Ca₂Mg₅Si₃ in P4mm, no. 99
functional: PET-MAD-S 1.6 (machine-learned potential)
lowest optical phonon frequency at Γ (imaginary shown as negative): 87.57 cm-1